Calculated properties

La2HfIr4Si3 (space group P-4m2) by r2SCAN meta-GGA → energy above the convex hull 25 meV atom⁻¹, cohesion energy 6.76 eV/atom, density of states at the Fermi energy 0.38 per eV per atom, unrenormalized Sommerfeld coefficient γ0 8.9 mJ/(mol K²), density ρ 11.72 g/cc, SOC-corrected formation energy -1.075 eV/atom
LiPb₂SbSe₄ (space group Imma) by r²SCAN+rVV10 → energy above the convex hull 30 meV atom⁻¹, cohesion energy 3.34 eV/atom, density of states at the Fermi energy 0.002 per eV per atom, unrenormalized Sommerfeld coefficient γ0 0.032 mJ/(mol K²), density ρ 6.93 g/cc, SOC-corrected formation energy -0.613 eV/atom
Ba₄PI₂Br (space group P2/m) by r²SCAN+rVV10 → energy above the convex hull 16 meV atom⁻¹, cohesion energy 3.84 eV/atom, density of states at the Fermi energy 0.42 per eV per atom, unrenormalized Sommerfeld coefficient γ0 7.92 mJ/(mol K²), density ρ 4.91 g/cc, SOC-corrected formation energy -1.730 eV/atom
Y3SbAs2 (space group Immm) by r²SCAN+rVV10 → energy above the convex hull 31 meV atom⁻¹, cohesion energy 5.32 eV/atom, density of states at the Fermi energy 0.10 per eV per atom, unrenormalized Sommerfeld coefficient γ0 1.38 mJ/(mol K²), density ρ 5.70 g/cc, SOC-corrected formation energy -1.660 eV/atom
LaMgPt₄Al₂ (space group R3̄m) by r2SCAN meta-GGA → energy above the convex hull 34 meV atom⁻¹, cohesion energy 5.54 eV/atom, density of states at the Fermi energy 0.38 per eV per atom, unrenormalized Sommerfeld coefficient γ0 7.12 mJ/(mol K²), density ρ 11.59 g/cc, SOC-corrected formation energy -1.061 eV/atom
CaY₃Ru₂ (space group P4/mmm) by r2SCAN meta-GGA → energy above the convex hull 25 meV atom⁻¹, cohesion energy 4.76 eV/atom, density of states at the Fermi energy 0.59 per eV per atom, unrenormalized Sommerfeld coefficient γ0 8.34 mJ/(mol K²), density ρ 5.55 g/cc
Zr6RuIr5 (space group P2/m) by r2SCAN meta-GGA → energy above the convex hull 79 meV atom⁻¹, cohesion energy 7.19 eV/atom, density of states at the Fermi energy 0.63 per eV per atom, unrenormalized Sommerfeld coefficient γ0 17.9 mJ/(mol K²), density ρ 12.57 g/cc, SOC-corrected formation energy -0.843 eV/atom
V₆CrFe₂ (space group P3̄m1) by r2SCAN meta-GGA → energy above the convex hull 54 meV atom⁻¹, cohesion energy 4.56 eV/atom, density of states at the Fermi energy 0.80 per eV per atom, unrenormalized Sommerfeld coefficient γ0 16.92 mJ/(mol K²), density ρ 6.88 g/cc
HfMn2Al5 (space group I4/mmm) by r2SCAN meta-GGA → energy above the convex hull 0.0 meV atom⁻¹, cohesion energy 4.24 eV/atom, density of states at the Fermi energy 0.33 per eV per atom, unrenormalized Sommerfeld coefficient γ0 6.24 mJ/(mol K²), density ρ 5.79 g/cc, SOC-corrected formation energy -0.388 eV/atom
Ba₂PdPt₃As₄ (space group P4̄m2) by r2SCAN meta-GGA → energy above the convex hull 49 meV atom⁻¹, cohesion energy 4.53 eV/atom, density of states at the Fermi energy 0.57 per eV per atom, unrenormalized Sommerfeld coefficient γ0 13.5 mJ/(mol K²), density ρ 9.99 g/cc, SOC-corrected formation energy -0.851 eV/atom
Sc₂Ti₄Al₃N₃ (space group C2/c) by r2SCAN meta-GGA → energy above the convex hull 9 meV atom⁻¹, cohesion energy 5.63 eV/atom, density of states at the Fermi energy 0.41 per eV per atom, unrenormalized Sommerfeld coefficient γ0 11.5 mJ/(mol K²), density ρ 4.00 g/cc
Hf₂Mo₃Si₄ (space group P2₁/c) by r2SCAN meta-GGA → energy above the convex hull 14 meV atom⁻¹, cohesion energy 6.03 eV/atom, density of states at the Fermi energy 0.58 per eV per atom, unrenormalized Sommerfeld coefficient γ0 12.33 mJ/(mol K²), density ρ 9.08 g/cc, SOC-corrected formation energy -0.669 eV/atom
Sr₂Au₄GaSi₃ (space group P4̄m2) by r2SCAN meta-GGA → energy above the convex hull 13 meV atom⁻¹, cohesion energy 3.96 eV/atom, density of states at the Fermi energy 0.37 per eV per atom, unrenormalized Sommerfeld coefficient γ0 8.8 mJ/(mol K²), density ρ 9.18 g/cc, SOC-corrected formation energy -0.571 eV/atom
La₂PdPt₆B (space group R3̄m) by r2SCAN meta-GGA → energy above the convex hull 71 meV atom⁻¹, cohesion energy 6.09 eV/atom, density of states at the Fermi energy 0.70 per eV per atom, unrenormalized Sommerfeld coefficient γ0 16.4 mJ/(mol K²), density ρ 13.85 g/cc, SOC-corrected formation energy -0.832 eV/atom
Rh₂TiAl (space group I4/mmm) by r2SCAN meta-GGA → energy above the convex hull 0.0 meV atom⁻¹, cohesion energy 5.87 eV/atom, density of states at the Fermi energy 0.31 per eV per atom, unrenormalized Sommerfeld coefficient γ0 2.96 mJ/(mol K²), density ρ 8.31 g/cc
TaWNi₆ (space group Pmm2) by r2SCAN meta-GGA → energy above the convex hull 0.0 meV atom⁻¹, cohesion energy 5.69 eV/atom, density of states at the Fermi energy 0.56 per eV per atom, unrenormalized Sommerfeld coefficient γ0 10.56 mJ/(mol K²), density ρ 12.64 g/cc, SOC-corrected formation energy -0.206 eV/atom